Computed values

ordered Ga₀.₅Al₁.₅O₃ [P1̄, no. 2], Nd on the Ga site, at the allowed chemical potentials that minimize its formation energy | r2SCAN with HSE06 band edges | formation energy E_f of the defect with charge +1 for a Fermi level at the top of the valence band 2.34 eV | formation energy E_f of the defect with charge 0 for a Fermi level at the top of the valence band 3.39 eV
K₂AgSb [Cmcm, no. 63], C on the Sb site, at the allowed chemical potentials that minimize its formation energy | r2SCAN+rVV10 with HSE06 band edges | formation energy E_f of the defect with charge +2 for a Fermi level at the top of the valence band 4.00 eV | formation energy E_f of the defect with charge +1 for a Fermi level at the top of the valence band 3.68 eV | formation energy E_f of the defect with charge 0 for a Fermi level at the top of the valence band 4.16 eV | formation energy E_f of the defect with charge -1 for a Fermi level at the top of the valence band 5.51 eV
Sr₂YSbO₆ [P2₁/c, no. 14], Sr-on-Y antisite defect, at the allowed chemical potentials that minimize its formation energy | r2SCAN with HSE06 band edges | formation energy E_f of the defect with charge +1 for a Fermi level at the top of the valence band 1.49 eV | formation energy E_f of the defect with charge 0 for a Fermi level at the top of the valence band 1.56 eV | formation energy E_f of the defect with charge -1 for a Fermi level at the top of the valence band 2.72 eV
α-Si₃N₄, Sn on the Si site, 6c site at fractional coordinates (0.08, 0.51, 0), growth optimized for forming this defect | r2SCAN with HSE06 band edges | formation energy E_f of the defect with charge 0 for a Fermi level at the top of the valence band 2.81 eV | formation energy E_f of the defect with charge -1 for a Fermi level at the top of the valence band 7.97 eV | formation energy E_f of the defect with charge -2 for a Fermi level at the top of the valence band 11.77 eV
monoclinic Ga₂O₃, Si on the O site, Wyckoff position 4i (0.5, 0, 0.76), at the chemical potential limit that most favours the defect | r2SCAN with HSE06 band edges (remark: further charges may be stable) | formation energy E_f of the defect with charge +3 for a Fermi level at the top of the valence band -2.75 eV | formation energy E_f of the defect with charge +2 for a Fermi level at the top of the valence band -0.22 eV | formation energy E_f of the defect with charge +1 for a Fermi level at the top of the valence band 3.60 eV | formation energy E_f of the defect with charge 0 for a Fermi level at the top of the valence band 6.36 eV
Rb₂Pt₃S₄ [Fmmm, no. 69], F on the S site, at the allowed chemical potentials that minimize its formation energy | r2SCAN+rVV10 with HSE06 band edges | formation energy E_f of the defect with charge +1 for a Fermi level at the top of the valence band 1.84 eV | formation energy E_f of the defect with charge -1 for a Fermi level at the top of the valence band 3.84 eV | formation energy E_f of the defect with charge -2 for a Fermi level at the top of the valence band 6.22 eV
Y2ScN3 [P-3m1], S on N's site, site 2d at 1/3 2/3 0.85, in the growth that favours it most | r2SCAN with HSE06 band edges (remark: further charges may be stable) | formation energy E_f of the defect with charge +1 for a Fermi level at the top of the valence band -0.46 eV | formation energy E_f of the defect with charge 0 for a Fermi level at the top of the valence band 0.53 eV
Sr3Ga2O6 [I4/mmm], interstitial H, in the growth that favours it most | r2SCAN with HSE06 band edges | formation energy E_f of the defect with charge +1 for a Fermi level at the top of the valence band -0.85 eV | formation energy E_f of the defect with charge -1 for a Fermi level at the top of the valence band 3.10 eV
K₄B₁₀O₁₅(OH)₄ [C2/c, no. 15], interstitial H, at the allowed chemical potentials that minimize its formation energy | r2SCAN with HSE06 band edges | formation energy E_f of the defect with charge +1 for a Fermi level at the top of the valence band -2.27 eV | formation energy E_f of the defect with charge -1 for a Fermi level at the top of the valence band 5.80 eV
Ag₂CdSnS₄ [I4̄2m, no. 121], N on the S site, at the allowed chemical potentials that minimize its formation energy | r2SCAN+rVV10 with HSE06 band edges | formation energy E_f of the defect with charge +1 for a Fermi level at the top of the valence band 4.17 eV | formation energy E_f of the defect with charge 0 for a Fermi level at the top of the valence band 3.50 eV | formation energy E_f of the defect with charge -1 for a Fermi level at the top of the valence band 4.31 eV
La₂Pd₂O₅ [P4₂/m, no. 84], Tb on the La site, at the allowed chemical potentials that minimize its formation energy | r2SCAN with HSE06 band edges | formation energy E_f of the defect with charge 0 for a Fermi level at the top of the valence band 0.20 eV
MgBeSn₂As₄ [I4̄, no. 82], Al on the Sn site, defect at 2d (0, 0.5, 0.75), synthesis conditions under which it forms most readily | r2SCAN+rVV10 with HSE06 band edges | formation energy E_f of the defect with charge 0 for a Fermi level at the top of the valence band 0.95 eV | formation energy E_f of the defect with charge -1 for a Fermi level at the top of the valence band 0.99 eV
rutile ZnF2 [P42/mnm], S on F's site, in the growth that favours it most | r2SCAN with HSE06 band edges (remark: further charges may be stable) | formation energy E_f of the defect with charge +3 for a Fermi level at the top of the valence band -2.88 eV | formation energy E_f of the defect with charge 0 for a Fermi level at the top of the valence band 2.36 eV | formation energy E_f of the defect with charge -1 for a Fermi level at the top of the valence band 6.02 eV
ε-Bi₂O₃, Cl on the O site, Wyckoff site 8e at 0.13, 0.06, 0.83, growth conditions giving the lowest defect formation energy | r2SCAN with HSE06 band edges | formation energy E_f of the defect with charge +1 for a Fermi level at the top of the valence band -0.39 eV | formation energy E_f of the defect with charge 0 for a Fermi level at the top of the valence band 2.06 eV | formation energy E_f of the defect with charge -1 for a Fermi level at the top of the valence band 5.00 eV
zinc-blende GaAs, interstitial H atom, at the allowed chemical potentials that minimize its formation energy | r2SCAN with HSE06 band edges | formation energy E_f of the defect with charge +1 for a Fermi level at the top of the valence band 1.49 eV | formation energy E_f of the defect with charge -1 for a Fermi level at the top of the valence band 3.14 eV
ordered CdTe₀.₇₅Se₀.₂₅ [P4̄3m, no. 215], Se vacancy defect, at the allowed chemical potentials that minimize its formation energy | r2SCAN+rVV10 with HSE06 band edges (remark: further charges may be stable) | formation energy E_f of the defect with charge +2 for a Fermi level at the top of the valence band -0.09 eV | formation energy E_f of the defect with charge 0 for a Fermi level at the top of the valence band 1.67 eV
Ag2BeSnSe4 [I-4], Sn on Ag's site, site 2a at 0 0 0, in the growth that favours it most | r2SCAN+rVV10 with HSE06 band edges (remark: further charges may be stable) | formation energy E_f of the defect with charge +3 for a Fermi level at the top of the valence band 0.66 eV | formation energy E_f of the defect with charge +2 for a Fermi level at the top of the valence band 0.61 eV | formation energy E_f of the defect with charge +1 for a Fermi level at the top of the valence band 0.70 eV | formation energy E_f of the defect with charge 0 for a Fermi level at the top of the valence band 2.09 eV | formation energy E_f of the defect with charge -1 for a Fermi level at the top of the valence band 3.45 eV
MgZn7O8 [Cm], Li on Zn's site, site 2a at 0.58 0 0.67, in the growth that favours it most | r2SCAN with HSE06 band edges (remark: further charges may be stable) | formation energy E_f of the defect with charge +1 for a Fermi level at the top of the valence band 2.07 eV | formation energy E_f of the defect with charge 0 for a Fermi level at the top of the valence band 1.62 eV | formation energy E_f of the defect with charge -1 for a Fermi level at the top of the valence band 2.19 eV
ZnSnSb2 [I-42d], O on Sb's site, in the growth that favours it most | r2SCAN+rVV10 with HSE06 band edges | formation energy E_f of the defect with charge 0 for a Fermi level at the top of the valence band 2.30 eV | formation energy E_f of the defect with charge -1 for a Fermi level at the top of the valence band 2.32 eV
Sr₂ZnBiP [P2₁/m, no. 11], Bi vacancy defect, at the allowed chemical potentials that minimize its formation energy | r2SCAN+rVV10 with HSE06 band edges | formation energy E_f of the defect with charge +3 for a Fermi level at the top of the valence band 2.85 eV | formation energy E_f of the defect with charge +2 for a Fermi level at the top of the valence band 2.39 eV | formation energy E_f of the defect with charge +1 for a Fermi level at the top of the valence band 2.15 eV | formation energy E_f of the defect with charge 0 for a Fermi level at the top of the valence band 2.98 eV
ordered Mg₀.₂Cd₀.₈Te [R3m, no. 160], Al on the Mg site, at the allowed chemical potentials that minimize its formation energy | r2SCAN+rVV10 with HSE06 band edges | formation energy E_f of the defect with charge +1 for a Fermi level at the top of the valence band -0.88 eV | formation energy E_f of the defect with charge 0 for a Fermi level at the top of the valence band 0.89 eV | formation energy E_f of the defect with charge -1 for a Fermi level at the top of the valence band 3.40 eV
Cu₂O [Pn3̄m, no. 224], S on the O site, at the allowed chemical potentials that minimize its formation energy | r2SCAN with HSE06 band edges | formation energy E_f of the defect with charge 0 for a Fermi level at the top of the valence band 0.99 eV
SrBiO₂Br [Cmcm, no. 63], Sn on the Bi site, at the allowed chemical potentials that minimize its formation energy | r2SCAN with HSE06 band edges | formation energy E_f of the defect with charge 0 for a Fermi level at the top of the valence band 1.02 eV | formation energy E_f of the defect with charge -1 for a Fermi level at the top of the valence band 3.11 eV
Mg₃BiN [Pm3̄m, no. 221], C on the Bi site, at the allowed chemical potentials that minimize its formation energy | r2SCAN with HSE06 band edges | formation energy E_f of the defect with charge +3 for a Fermi level at the top of the valence band 4.26 eV | formation energy E_f of the defect with charge +2 for a Fermi level at the top of the valence band 3.41 eV | formation energy E_f of the defect with charge +1 for a Fermi level at the top of the valence band 3.37 eV | formation energy E_f of the defect with charge 0 for a Fermi level at the top of the valence band 3.48 eV | formation energy E_f of the defect with charge -1 for a Fermi level at the top of the valence band 3.93 eV